Simulation summary

In3 La3 S4 Se2 (P1) | SOGGA | volume of the unit cell 326.4 Å³ | number of atoms in the cell 12
P2 Pt10 Ti1 Zr1 (I4/mmm) | PET-MAD-S 1.6 (machine-learned potential) | volume of the unit cell 435.8 Å³ | number of formula units Z 2
Sn7SBr12 (R-3) | r2SCAN+rVV10 | cell volume V (hexagonal axes) 2038 Å³ | number of formula units Z 3
Hf2 Ni1 Si1 (P2₁/m) | DFT-r2SCAN | volume of the conventional unit cell 134.6 Å³ | number of atoms in the cell 8 | volume per atom 16.83 Å³